Computed values

LuSbSe (space group No. 139) / MACE-MPA-0 (machine-learned potential) / volume of the unit cell 299.3 Å³ / number of atoms in the cell 12
cubic LaAlO3 (space group No. 221) / HSE06 / volume of the unit cell 53.86 Å³ / number of atoms in the cell 5